Computed values

MACE-MPA-0 (machine-learned potential) predicts that Mg3SiTe (Pmmm, no. 47) has a conventional cell volume (Z = 1) of 134.8 Å³.
r2SCAN meta-GGA gives the indium gold antimonide In4AuSb5 (I-4, no. 82) a volume of the conventional unit cell (Z = 2) of 677.5 Å³ and a volume per atom of 33.88 Å³.